Calculated properties

BaNi4In6 (I-42m) by DFT-r2SCAN → distance to the convex hull 83 meV per atom, cohesive energy (E_coh) 3.44 eV/atom, density of states at the Fermi level 0.44 per eV per atom, band value of the electronic specific heat coefficient 11.3 mJ/(mol K²), crystal density 7.91 g/cm³